formula	functional	r2SCAN electron-phonon resistivity at room temperature in the lowest-resistivity direction, including any SOC correction [uOhm cm]
CrB-type scandium monosilicide	r2SCAN	8.71